Computed values

Pd2Bi3Se (space group No. 164) was studied in r²SCAN+rVV10, where its unit-cell volume equals 298.3 Å³, its number of atoms in the cell equals 12 and its volume per atom equals 24.86 Å³.

Ba2EuO3 (space group Cmcm) was studied in r²SCAN+rVV10, where its unit-cell volume equals 446.9 Å³ and its number of atoms in the cell equals 24.

Within r²SCAN, CdBeO2 (space group No. 122) is found to have a unit-cell volume of 165.6 Å³ and a number of formula units Z of 4.

Within r²SCAN+rVV10, Ca3ThTl2Pb6 (space group No. 164) is found to have a unit-cell volume of 369.4 Å³ and a number of atoms in the cell of 12.